{"formula": "orthorhombic gallium(II) sulfide", "sg": "Fmm2", "xc": "LDA", "unit cell volume (16 atoms) [Å³]": 334.0}
{"formula": "triclinic Po3Se2S4", "sg": "P1", "xc": "r²SCAN+D3(BJ)", "cell volume V (9 atoms) [Å³]": 250.5, "volume per atom [Å³]": 27.84}
{"formula": "Heusler MnFe2Si", "xc": "PBE", "remark": "not the ground state", "volume of the unit cell [Å³]": 174.1, "number of formula units Z": 4, "volume per atom [Å³]": 10.88}
{"formula": "CdIn4Sn", "sg": "Cmmm", "xc": "r2SCAN", "volume of the conventional unit cell [Å³]": 310.7, "number of formula units Z": 2}